First-principles data

When a Cl atom occupying a S lattice site (ClS) in hexagonal gallium monosulfide is calculated with HSE06, the (+1/0) CTL above the VBM is 1.69 eV, the (+1/0) CTL below the CBM is 0.64 eV, the (0/-1) CTL above the VBM is 1.86 eV and the (0/-1) CTL below the CBM is 0.47 eV.
We ran r2SCAN+D3(BJ)-ATM on ordered Mg₀.₇₅Cd₀.₂₅S [P-43m, no. 215] and found that its computed largest spacing between adjacent energy levels near the Fermi level is 3.337 eV and its computed HOMO-LUMO gap is 3.337 eV.
We ran r²SCAN on In₂IrNi [P4/mmm, no. 123] and found that its spectral width of the indefinite-permittivity range is 0.00 eV and its absorptive part ε2 of the interband dielectric function averaged from 800 to 2500 nm is 29.
We ran r²SCAN on Cu₂Li₂TeO₆ [C2/m, no. 12] and found that its E_hull is 16 meV/atom, its atomization energy per atom is 4.08 eV atom⁻¹, its volumetric mass density is 5.14 g/cm³ and its formation energy with SOC is -1.327 eV atom⁻¹.
We ran r²SCAN on Al₂Pt₉Sc [P4/mmm, no. 123] and found that its absorption cross section per particle volume (C_abs/V) for a small sphere immersed in water, 400 to 700 nm is 8.9 μm²/μm³ and its absorption cross section per particle volume (C_abs/V) for a small sphere immersed in water, 700 to 1350 nm is 4.5 μm²/μm³.
We ran r2SCAN with HSE06 band edges on the La vacancy (VLa) in LaSb₅O₁₂ [R-3m, no. 166] (remark: further charges may be stable) and found that its (0/-3) CTL above the VBM is 0.64 eV and its (0/-3) CTL below the CBM is 4.06 eV.
We ran r²SCAN on a-Si₀.₈₆₈N₀.₁₃₂:H (32 at.% H, density 2.355 g/cm³) (remark: a learned potential made the glass) and found that its low-frequency dielectric constant is 15.322.
We ran r²SCAN on barium sulphate (BaSO₄) [Pnma, no. 62] and found that its volumetric mass density is 4.45 g/cm³, its decomposition energy ΔEd (compound minus competing phases) is -156 meV/atom and its atomization energy per atom is 5.15 eV atom⁻¹. Experiment gives it a density of 4.45 g/cm³ (barite, 298 K) and a cohesive energy of 2929 kJ/mol, or 5.06 eV per atom (298 K, enthalpy of atomisation at 298.15 K).
We ran GGA-PBEsol on the (110) HgSb₂ surface [I4₁/amd, no. 141] (thickness t = 10.3 Å) and found that its vacuum work function is 4.35 eV.
When Mo₂Zn₃O₉ [P2₁/m, no. 11] is calculated with r²SCAN (remark: without LO-TO splitting), the top zone-centre optical mode is 975 cm⁻¹.
We ran r²SCAN on Ti₃N₂ [R3m, no. 160] (fixed Hf₃N₂ cell) and found that its average nearest-neighbor distance ⟨dNN⟩ is 2.129 Å and its mean radius of the first coordination shell around the titanium site is 2.206 Å.
We ran r2SCAN+rVV10 on Cd₄Pb₂SSe₅ [P3m1, no. 156] and found that its computed lowest direct band-gap energy E_dir is 1.460 eV.
We ran r²SCAN on AlGa₂Mg₆ [C2/m, no. 12] and found that its elastic constant C44 is 27.6 GPa, its elastic constant C55 is 24.6 GPa, its elastic constant C66 is 27.5 GPa, its elastic constant C15 is -0.2 GPa, its elastic constant C25 is -2.8 GPa and its elastic constant C35 is -3.5 GPa.
When Lu2TiO5 [C2/c] is calculated with r²SCAN, the ΔHf is -3.64 eV atom⁻¹.
We ran r²SCAN on monoclinic cupric fluoride [P2₁/c, no. 14] and found that its root-mean-square displacement of Cu along one axis at 298 K is 0.097 Å and its root-mean-square displacement of F along one axis at 298 K is 0.120 Å.
We ran r²SCAN on MgCdZnTe3 [P1] and found that its ΔHf is -0.72 eV atom⁻¹.